Calculated properties

Ta10Ga6N in P-31m
functional: DFT (r2SCAN)
average QTAIM charge of Ta: 0.82 e
average QTAIM charge of Ga: -1.06 e
average QTAIM charge of N: -1.84 e

BaGaSb3 in #9
functional: r2SCAN+rVV10
average QTAIM charge of Ba: 1.35 e
average QTAIM charge of Ga: 0.20 e
average QTAIM charge of Sb: -0.51 e

Ni(SO4)2 in #146
functional: r2SCAN+U
average QTAIM charge of Ni: 1.52 e
average QTAIM charge of S: 4.10 e
average QTAIM charge of O: -1.22 e

Ba2Pd17 in #166
functional: DFT (r2SCAN)
average QTAIM charge of Ba: 1.31 e
average QTAIM charge of Pd: -0.15 e

Ni6O7 in #2
functional: r2SCAN+U
average QTAIM charge of Ni: 1.36 e
average QTAIM charge of O: -1.16 e

germanium(II) telluride in #156
functional: r2SCAN+rVV10
average QTAIM charge of Ge: 0.36 e
average QTAIM charge of Te: -0.36 e

FeSiF6 in #2
functional: r2SCAN+U
average QTAIM charge of Fe: 1.67 e
average QTAIM charge of Si: 3.42 e
average QTAIM charge of F: -0.85 e

K2CuF8 in #12
functional: DFT (r2SCAN)
average QTAIM charge of K: 0.92 e
average QTAIM charge of Cu: 1.82 e
average QTAIM charge of F: -0.46 e

NiCu4Zn3 in Immm
functional: DFT (r2SCAN)
average QTAIM charge of Ni: -0.24 e
average QTAIM charge of Cu: -0.09 e
average QTAIM charge of Zn: 0.21 e

Sr6GaAl in #139
functional: DFT (r2SCAN)
average QTAIM charge of Sr: 0.66 e
average QTAIM charge of Ga: -1.93 e
average QTAIM charge of Al: -2.02 e

Ag2PtF8 in #12
functional: DFT (r2SCAN)
average QTAIM charge of Ag: 1.30 e
average QTAIM charge of Pt: 2.08 e
average QTAIM charge of F: -0.58 e

CaMgIn in I4/mmm
functional: DFT (r2SCAN)
average QTAIM charge of Ca: 1.34 e
average QTAIM charge of Mg: 1.18 e
average QTAIM charge of In: -2.52 e